DFT results

With LAK, we obtain for Cr2 O12 S3 (R-3) (remark: in its own antiferromagnetic order) a net moment of 0.00 μB per atom.

Calculations on Fe1 Mn1 V2 (P4/mmm) with DFT (r2SCAN) yield an interband ε2 (0.5 eV) of 36, an interband ε2 (0.75 eV) of 48, an interband ε2 (1 eV) of 34, an interband ε2 (1.25 eV) of 21, an interband ε2 (1.5 eV) of 17 and an interband ε2 (2 eV) of 18.

With r2SCAN+rVV10, we obtain for P-6m2 NbN(10-10) on R-3m TlBiTe2(10-14) (remark: this method failed a lab check: work of separation) a work of separation of 0.54 J/m².

With DFT (r2SCAN), we obtain for Cs2 F7 Te1 (C2/c) a mean Bader basin volume (Cs) of 35.8 Å³, a mean Bader basin volume (Te) of 10.4 Å³ and a mean Bader basin volume (F) of 15.7 Å³.

Calculations on Ca2LaIr (Pnma) with DFT (r2SCAN) yield an electrons per atom (filled shells, La 5d) of 2.5, a band centre from the Fermi level (filled shells, La 5d) of -1.89 eV, an electrons per atom (filled shells, La 4f) of 0.2, a band centre from the Fermi level (filled shells, La 4f) of -2.07 eV, an electrons per atom (filled shells, Ir 5d) of 8.4 and a band centre from the Fermi level (filled shells, Ir 5d) of -2.47 eV.

With DFT (r2SCAN), we obtain for SrInBi (P4/nmm) a density of 6.57 g/cm³, an energy above competing phases of 196 meV/atom, a cohesive energy of 2.70 eV/atom and a states at Fermi level of 0.59 per eV per atom.

Calculations on Hg1 Sn1 Sr1 (P6_3mc) with DFT (r2SCAN) yield a calculated band gap of 0.00 eV.

Calculations on Al2 B2 Mn4 Mo2 Zn5 (Cmmm) (double counting: fixed, kelvin: 600) with r2SCAN+DMFT at 600 K with a fixed double counting yield a magnetic ions' share of the states at the poorer edge of the gap by DMFT, taken as 0 if there is no gap or a wide band sets it of 0.00 %.